DFT results

* K3MnCrO8 (R3m): r²SCAN rms displacement at 298 K (O, c) 0.159 Å, rms displacement at 298 K (O, perpendicular to c) 0.174 Å
* KMg2(HPO4)(PO4)·15H2O (P1): r2SCAN+rVV10 volume 8.4 Å³ per atom
* C6H12O (Pc): r2SCAN+rVV10 bulk over shear modulus 1.69, longitudinal sound speed 4.16 km/s, transverse sound speed 2.39 km/s, mean sound speed 2.66 km/s, Debye temperature 405 K, minimum lattice thermal conductivity 1.3 W/(m K)
* K3Na2LiPoO6 (Cc, no. 9): r²SCAN energy above hull 0.0 meV/atom, cohesive energy 3.49 eV/atom, density 4.03 g/cm³, formation energy with spin-orbit coupling -1.479 eV/atom
* vanadium diselenide (R-3m, no. 166): r2SCAN+rVV10 resistivity times mean free path along worst axis 900 ×10⁻¹⁶ Ω m², spin polarisation of current -64 %
* YCoAl2 (Cmcm, no. 63), uniaxial strain ∥ [100]: +1.5%: GGA-PBEsol (remark: without LO-TO splitting) highest zone-center phonon frequency 349 cm⁻¹
* ZnBeTe2 (P-4m2, no. 115): HSE06 with spin-orbit coupling excess of the least direct gap over the band gap by HSE06 with spin-orbit coupling 0.26 eV, narrowing of HSE06's band gap by spin-orbit coupling 0.31 eV
* La2YRu (Cmcm, no. 63): r²SCAN interband ε2 (3 eV) 16, interband ε2 (5 eV) 4.5
* Pt3BBi (C2/m, no. 12): r²SCAN field gradient Vzz (B) 0.45 ×10²¹ V/m², field gradient's asymmetry (B) 0.74, quadrupole coupling size (B) 0.441 MHz, highest NQR line (B) 0.240 MHz, field gradient Vzz (Bi) 33.4 ×10²¹ V/m², field gradient's asymmetry (Bi) 0.70
* BaCu13 (Fm-3c, no. 226): r²SCAN plasma energy 5.3 eV, root mean square Fermi speed 0.64 ×10⁶ m/s, coupling weighted logarithmic mean phonon energy 16 meV, coupling weighted root mean square phonon energy 18 meV, lambda times mean square phonon energy 62 meV², phonon energy below which half of lambda lies 17 meV
* Pt2IrO6 (C2/m): r2SCAN+rVV10 hole density of states mass 5.5 m_e, effective density of valence states at 300 K 3.2e+20 per cm³, distance to the next valence band of its spin 0.08 eV
* RbNaCdF6 (P312), +4.5% shear strain between [11-20] and [0001]: r2SCAN+D3(BJ) calculated band gap 0.00 eV
* Ag(100) on a Rb2SnCl6(111) substrate, lattice match 4: r2SCAN+rVV10 (remark: this method failed a lab check: work of separation) work of separation 0.587 J/m²
* CaZnAs2 (P4/nmm): r²SCAN plasma frequency 4.74 eV, rms Fermi velocity 9.29 ×10⁵ m/s, resistivity times mean free path 29.4 ×10⁻¹⁶ Ω m², lowest plasma frequency 0.61 eV, highest plasma frequency 5.79 eV, resistivity times mean free path along best axis 20.4 ×10⁻¹⁶ Ω m²
* Mg2Sc6N (Fm-3m): r²SCAN density 2.895 g/cm³, mean distance to the nearest neighbour 2.439 Å, lattice constant a 9.136 Å, mean distance from the N site to its 6 nearest neighbours 2.213 Å
* cobalt chromate (Pnma, no. 62): r2SCAN+U formation energy -1.52 eV per atom